Computed values

formula	space group	method	result
thallium silver manganese chloride Tl3AgMn2Cl8	P-3m1, no. 164	r2SCAN+U+rVV10	net magnetic moment μ 0.00 Bohr magnetons per atom
Ni2HfSnO6	R3	r2SCAN+U	valence band effective density of states N_v at room temperature 1e+21 cm⁻³; separation of the two highest valence bands in the VBM spin channel 0.00 eV; energy offset to the valence-band maximum of the other spin channel 0.10 eV